Computed values

| crystal | space group | method | m*/m_band (DMFT) | DMFT electronic specific heat coefficient per formula unit [mJ/(mol K²)] | equal-time local moment from DMFT [μ_B] | DMFT local moment m_loc on long timescales [μ_B] | energy gap from paramagnetic DMFT [eV] |
|---|---|---|---|---|---|---|---|
| V8N | P42/mnm | r2SCAN+DMFT at 600 K, paramagnetic | 1.24 | 25.0 | 1.84 | 0.19 | 0.0 |